First-principles data

Task: estimate the r2SCAN with spin–orbit coupling result for electrons in Na3SnSi3O9F (space group C2/m).
Answer: maximum PF/τ at 300 K 3.0 ×10¹⁰ W/(m K² s), maximum PF/τ at 600 K 8.2 ×10¹⁰ W/(m K² s) and maximum PF/τ at 900 K 15 ×10¹⁰ W/(m K² s)